{"formula": "ζ-Fe2N-type divanadium carbide", "xc": "r2SCAN0", "conventional cell volume [Å³]": 125.8, "number of formula units Z": 4}
{"formula": "tetragonal intermetallic W₅Mo₃", "sg": "P4/mmm, #123", "xc": "SevenNet-l3i5 (machine-learned potential)", "conventional cell volume [Å³]": 128.6, "number of formula units Z": 1, "volume per atom [Å³]": 16.08}
{"formula": "tetragonal Sc₅GeS₄", "sg": "I4/m, #87", "xc": "revTPSS", "conventional cell volume (20 atoms) [Å³]": 364.9}
{"formula": "SmZnAsO", "sg": "R-3m", "xc": "DFT-HSE06", "conventional cell volume (hexagonal axes) [Å³]": 443.0, "number of formula units Z": 6}
{"formula": "pyrite-type ruthenium dioxide", "xc": "HSE06+D3", "conventional cell volume [Å³]": 112.1, "number of formula units Z": 4, "volume per atom [Å³]": 9.340}
{"formula": "tetragonal manganese nickel rhodium nitride MnNi₂RhN", "sg": "P4/mmm, #123", "xc": "DFT-r2SCAN", "conventional cell volume (Z = 1) [Å³]": 55.15}
{"formula": "Mg2RhSi", "sg": "P63/mmc", "xc": "DFT-r2SCAN", "conventional cell volume [Å³]": 133.4, "number of formula units Z": 2}
{"formula": "monoclinic magnesium scandium aluminum nitride Mg₃ScAlN₄", "sg": "C2/c, #15", "xc": "DFT-r2SCAN", "conventional cell volume [Å³]": 1679, "number of atoms in the cell": 144, "volume per atom [Å³]": 11.66}
{"formula": "InBAsSb", "sg": "R3m", "xc": "DFT-r2SCAN", "conventional cell volume (hexagonal axes) [Å³]": 278.8, "number of atoms in the cell": 12}
{"formula": "MgZnAl4O8", "sg": "Amm2", "xc": "DFT-r2SCAN", "conventional cell volume [Å³]": 239.8, "number of formula units Z": 2}
{"formula": "rhombohedral calcium iodide (CaI₂)", "sg": "R-3m, #166", "xc": "PET-MAD-S 1.6+D3(BJ) (machine-learned potential)", "conventional cell volume (hexagonal axes) [Å³]": 721.8, "number of formula units Z": 6, "volume per atom [Å³]": 40.10}
{"formula": "trigonal yttrium aluminum silicide YAl₂Si₂", "sg": "P-3m1, #164", "xc": "DFT-PBE", "conventional cell volume (5 atoms) [Å³]": 100.7}
{"formula": "monoclinic rubidium carbodiimide (Rb₂CN₂)", "sg": "C2/m, #12", "xc": "rev-vdW-DF2", "conventional cell volume [Å³]": 203.8, "number of atoms in the cell": 10, "volume per atom [Å³]": 20.38}
{"formula": "orthorhombic lanthanum chromium selenide LaCrSe₃", "sg": "Pnma, #62", "xc": "DFT-PBEsol", "conventional cell volume [Å³]": 433.1, "number of formula units Z": 4}
{"formula": "monoclinic sodium calcium tantalum sulfide Na₃Ca₂TaS₆", "sg": "C2/m, #12", "xc": "DFT-r2SCAN", "conventional cell volume (24 atoms) [Å³]": 519.4}
{"formula": "Y2Al3Si2", "sg": "C2/m", "xc": "r2SCAN+rVV10", "conventional cell volume [Å³]": 264.9, "number of atoms in the cell": 14}
{"formula": "monoclinic chromium niobium molybdenum oxide CrNb₂Mo₂O₁₄", "sg": "Cm, #8", "xc": "r2SCAN+rVV10", "conventional cell volume [Å³]": 492.1, "number of formula units Z": 2}
{"formula": "orthorhombic LiBe₃BO₅", "sg": "Pmn2₁, #31", "xc": "DFT-r2SCAN", "conventional cell volume (80 atoms) [Å³]": 556.8, "volume per atom [Å³]": 6.960}
{"formula": "Ra2LuTaO6", "sg": "Fm-3m", "xc": "DFT-r2SCAN", "conventional cell volume [Å³]": 607.6, "number of atoms in the cell": 40, "volume per atom [Å³]": 15.19}
{"formula": "orthorhombic lithium arsenate (Li₃AsO₄)", "sg": "Pmn2₁, #31", "xc": "PET-OMAD-S (machine-learned potential)", "conventional cell volume (16 atoms) [Å³]": 169.0}
{"formula": "Fe5Co9NiSi5", "sg": "Pmn21", "xc": "DFT-r2SCAN", "conventional cell volume [Å³]": 440.0, "number of atoms in the cell": 40}
{"formula": "tetragonal intermetallic Mo₃W₂Ru", "sg": "P4/mmm, #123", "xc": "TPSS", "conventional cell volume [Å³]": 92.57, "number of atoms in the cell": 6}
{"formula": "tetragonal calcium selenogallate (CaGa₂Se₄)", "sg": "P-42m, #111", "xc": "TM", "conventional cell volume (Z = 1) [Å³]": 199.3, "volume per atom [Å³]": 28.47}
{"formula": "hexagonal Zr₃PtPdNiGa₃", "sg": "P-62m, #189", "xc": "DFT-PBEsol", "conventional cell volume [Å³]": 297.7, "number of atoms in the cell": 18, "volume per atom [Å³]": 16.54}
{"formula": "C15 CaNi₂", "xc": "DFT-r2SCAN", "conventional cell volume [Å³]": 361.0, "number of formula units Z": 8}
{"formula": "SbO(AsO4)", "sg": "P212121", "xc": "DFT-HSE06", "conventional cell volume (28 atoms) [Å³]": 402.1, "volume per atom [Å³]": 14.36}
{"formula": "hexagonal intermetallic SrTl₂", "sg": "P6₃/mmc, #194", "xc": "DFT-r2SCAN", "conventional cell volume (6 atoms) [Å³]": 188.6}
{"formula": "triclinic intermetallic YPd₇Au₄", "sg": "P-1, #2", "xc": "DFT-r2SCAN", "conventional cell volume (Z = 1) [Å³]": 198.1}
{"formula": "trigonal tantalum titanium bismuth phosphide TaTi₃Bi₂P₂", "sg": "P3m1, #156", "xc": "PET-MAD-S 1.6 (machine-learned potential)", "conventional cell volume (Z = 1) [Å³]": 150.1, "volume per atom [Å³]": 18.76}
{"formula": "trigonal barium strontium silver arsenide BaSrAg₂As₂", "sg": "P-3m1, #164", "xc": "r2SCAN+rVV10", "conventional cell volume [Å³]": 154.9, "number of formula units Z": 1}
{"formula": "NiY2O4", "sg": "I4/mmm", "xc": "MACE-MPA-0 (machine-learned potential)", "conventional cell volume (Z = 2) [Å³]": 170.0}
{"formula": "orthorhombic ScAl₃AsS₃", "sg": "Immm, #71", "xc": "PET-OMAD-S (machine-learned potential)", "conventional cell volume (Z = 2) [Å³]": 283.1}